When MgTiMoP₃O₁₂ (R3c) is calculated with r2SCAN+U, the field gradient Vzz (Mg) is -0.84 ×10²¹ V/m², the field gradient's asymmetry (Mg) is 0.00, the quadrupole coupling size (Mg) is 4.03 MHz, the highest NQR line (Mg) is 1.21 MHz, the field gradient Vzz (Ti) is 0.151 ×10²¹ V/m² and the field gradient's asymmetry (Ti) is 0.00.
We ran r²SCAN on BaPdO2 (P4/mmm) and found that its field gradient Vzz (Ba) is -10.1 ×10²¹ V/m², its field gradient's asymmetry (Ba) is 0.00, its quadrupole coupling size (Ba) is 57.9 MHz, its highest NQR line (Ba) is 28.9 MHz, its field gradient Vzz (O) is 16.5 ×10²¹ V/m² and its field gradient's asymmetry (O) is 0.10.
When AuLa₄Se₂S (P2/m) is calculated with r2SCAN+rVV10, the field gradient Vzz (S) is 0.81 ×10²¹ V/m², the field gradient's asymmetry (S) is 0.84, the quadrupole coupling size (S) is 1.37 MHz and the highest NQR line (S) is 0.759 MHz.
We ran r2SCAN+rVV10 on ScGdH₂Cl₄ (P6̄m2) and found that its field gradient Vzz (Gd) is 11.5 ×10²¹ V/m², its field gradient's asymmetry (Gd) is 0.01, its quadrupole coupling size (Gd) is 352 MHz, its highest NQR line (Gd) is 176 MHz, its field gradient Vzz (Sc) is 2.36 ×10²¹ V/m² and its field gradient's asymmetry (Sc) is 0.00.
We ran r2SCAN+U+rVV10 on CuNaK₂Cl₅ (Cmc2₁) and found that its field gradient Vzz (Na) is 0.68 ×10²¹ V/m², its field gradient's asymmetry (Na) is 0.42, its quadrupole coupling size (Na) is 1.71 MHz, its highest NQR line (Na) is 0.881 MHz, its field gradient Vzz (Cu) is 22.4 ×10²¹ V/m² and its field gradient's asymmetry (Cu) is 0.30.
When Ga₂Mn₄Ca₅SrO₁₆ (Pm) is calculated with r2SCAN+U, the field gradient Vzz (Sr) is 4.10 ×10²¹ V/m², the field gradient's asymmetry (Sr) is 0.65, the quadrupole coupling size (Sr) is 30.2 MHz and the highest NQR line (Sr) is 4.86 MHz.
When CuPdScY (Amm2) is calculated with r²SCAN, the field gradient Vzz (Pd) is -10.3 ×10²¹ V/m², the field gradient's asymmetry (Pd) is 0.48, the quadrupole coupling size (Pd) is 164 MHz, the highest NQR line (Pd) is 47.3 MHz, the field gradient Vzz (Cu) is 3.75 ×10²¹ V/m² and the field gradient's asymmetry (Cu) is 0.54.
We ran r²SCAN on RuLuH₄ (Ama2) and found that its field gradient Vzz (Lu) is 6.12 ×10²¹ V/m², its field gradient's asymmetry (Lu) is 1, its quadrupole coupling size (Lu) is 517 MHz, its highest NQR line (Lu) is 98.9 MHz, its field gradient Vzz (Ru) is 2.51 ×10²¹ V/m² and its field gradient's asymmetry (Ru) is 0.03.